Compound & Space group & Method & Remark & Result \\
\hline
orthorhombic SrPdIn$_{2}$ & Cmcm & r²SCAN+rVV10 & - & cell volume (16 atoms) 387.0 Å³; volume per atom 24.19 Å³ \\
monoclinic ordered AuAlSe$_{1.5}$S$_{0.5}$ & Pm & PET-MAD-S 1.6+D3(BJ) (machine-learned potential) & - & volume of the unit cell 195.7 Å³; number of atoms in the cell 8 \\
monoclinic TeSe$_{2}$ & C2 & r²SCAN+D3(BJ) & - & cell volume 173.1 Å³; number of atoms in the cell 6 \\
orthorhombic Be$_{2}$(BO$_{3}$)(NO$_{3}$) & Ama2 & r²SCAN+rVV10 & - & volume of the unit cell 426.0 Å³; number of atoms in the cell 40; volume per atom 10.65 Å³ \\
CeMgNi4 & F-43m & r²SCAN & - & unit cell volume 337.4 Å³; number of formula units Z 4 \\
NbFeSb half-Heusler & - & GGA-PBEsol & - & volume of the unit cell (Z = 4) 204.2 Å³; volume per atom 17.02 Å³ \\
orthorhombic ordered Zr$_{0.5}$Ti$_{0.5}$O$_{2}$ & P2$_{1}$2$_{1}$2 & PET-MAD-S 1.6 (machine-learned potential) & - & volume of the conventional unit cell 136.5 Å³; number of atoms in the cell 12 \\
tetragonal Mn$_{2}$Ag & I4/mmm & GGA-PBEsol & not the ground state & volume of the conventional unit cell (Z = 2) 86.02 Å³; volume per atom 14.34 Å³ \\